Simulation summary

We ran r²SCAN+U on K4PbPu3O12 (R-3) and found that its average net Bader charge per K atom is 0.86 e, its average net Bader charge per Pb atom is 1.53 e, its average net Bader charge per Pu atom is 2.68 e and its average net Bader charge per O atom is -1.08 e.